Computed values

Task: estimate the PBEsol result for 4H-SiC.
Answer: volume of the conventional unit cell 82.63 Å³ and number of formula units Z 4

Q: What does PBEsol give for Sc₂AsTe (R-3m)?
A: The unit cell volume (hexagonal axes) is 264.9 Å³ and the number of atoms in the cell is 12.

Q: What does r2SCAN give for TaIr₂Zn (I4/mmm)?
A: The conventional cell volume (Z = 2) is 118.6 Å³.

Q: What does r2SCAN give for SrTiSi₂O₇ (Cmcm)?
A: The unit cell volume (44 atoms) is 548.2 Å³.

Q: What does r2SCAN give for Ge₅Si₄C (Imm2)?
A: The volume of the conventional unit cell (20 atoms) is 383.7 Å³.

Task: estimate the MACE-MPA-0 (machine-learned potential) result for ordered Mg₀.₅Cd₀.₂₅Zn₀.₂₅O (Cm).
Answer: unit cell volume (16 atoms) 213.3 Å³

Q: What does r2SCAN give for TlU₂O₆ (Cmme)?
A: The unit cell volume (Z = 4) is 617.8 Å³.

Task: estimate the PET-OMAD-S (machine-learned potential) result for Al₃PAsSb (Imm2).
Answer: unit cell volume 286.9 Å³ and number of formula units Z 2

Task: estimate the r2SCAN result for Ta₃Nb₂V (C2/m).
Answer: cell volume 419.0 Å³, number of atoms in the cell 24 and volume per atom 17.46 Å³

Q: What does PBEsol give for EuSeS (Cm)?
A: The volume of the conventional unit cell is 290.4 Å³ and the number of atoms in the cell is 12.

Task: estimate the r2SCAN result for Li₂BeGeS₄ (C222₁).
Answer: volume of the conventional unit cell (Z = 4) 609.0 Å³

Task: estimate the TPSS result for InPb (P4/mmm).
Answer: conventional cell volume 57.17 Å³ and number of formula units Z 1

Q: What does PBE+U give for CuAuClI (Pmm2)?
A: The conventional cell volume is 110.9 Å³ and the number of formula units Z is 1.

Task: estimate the r2SCAN result for NaLiS (P4/nmm).
Answer: volume of the unit cell (6 atoms) 104.5 Å³ and volume per atom 17.42 Å³

Task: estimate the SevenNet-l3i5 (machine-learned potential) result for RuPt₂Ni₂Ga₅ (P4mm).
Answer: unit cell volume (Z = 1) 138.9 Å³

Task: estimate the PBEsol result for Ag₃Pd₃InSb (Imm2).
Answer: volume of the unit cell (Z = 2) 272.4 Å³

Task: estimate the r2SCAN result for CaPb₂SnTe₃S (Pm).
Answer: volume of the conventional unit cell (Z = 1) 258.1 Å³

Q: What does vdW-DF3-opt1 give for ordered Sc₂Se₁.₅S₀.₅Te (C2)?
A: The unit cell volume (20 atoms) is 508.2 Å³.

Task: estimate the PBEsol result for Fe₂IrAl₃ (P4/mmm).
Answer: cell volume 72.75 Å³, number of formula units Z 1 and volume per atom 12.12 Å³

Q: What does PBEsol give for Sn4Se4S (Cm)?
A: The unit cell volume (18 atoms) is 469.3 Å³ and the volume per atom is 26.07 Å³.

Q: What does TPSS give for Sc₃AlN₄ (R-3m)?
A: The cell volume (hexagonal axes) is 257.2 Å³ and the number of formula units Z is 3.

Q: What does r²SCAN+rVV10 give for stannite Cu₂MnSnS₄ (I-42m)?
A: The cell volume (16 atoms) is 320.8 Å³.

Task: estimate the HSE06 result for MgGaON (Pca2₁).
Answer: cell volume 187.5 Å³ and number of formula units Z 4

Q: What does PBEsol give for MgRuCoGe (F-43m)?
A: The unit-cell volume is 205.3 Å³, the number of atoms in the cell is 16 and the volume per atom is 12.83 Å³.

Task: estimate the r²SCAN+rVV10 result for Sr₃PdH₄O (P4/mmm).
Answer: conventional cell volume 130.4 Å³ and number of atoms in the cell 9

Task: estimate the r²SCAN+rVV10 result for MgLaPt₄Al₂ (R-3m).
Answer: unit-cell volume (hexagonal axes, Z = 3) 424.2 Å³

Q: What does PET-OMat-S+D3(BJ) (machine-learned potential) give for beta-Sn₃N₄?
A: The volume of the conventional unit cell (14 atoms) is 235.0 Å³ and the volume per atom is 16.79 Å³.

Task: estimate the PBEsol result for Sr₃CuRuO₆ (C2/c).
Answer: conventional cell volume (44 atoms) 593.2 Å³

Q: What does PBEsol give for CsK₂I₃ (P-3m1)?
A: The unit cell volume (Z = 1) is 281.8 Å³.

Task: estimate the PBEsol result for MgZn₇O₈ (P3m1).
Answer: unit cell volume 188.7 Å³, number of formula units Z 1 and volume per atom 11.79 Å³

Q: What does LDA give for GeSe₂ (I-42d) (remark: doubtful: it relaxed to a cell whose proportions differ from the given one's by over 8%)?
A: The unit cell volume (12 atoms) is 300.9 Å³.

Q: What does HSE06 give for MgCoFeO₄ (Imma)?
A: The conventional cell volume is 288.1 Å³ and the number of atoms in the cell is 28.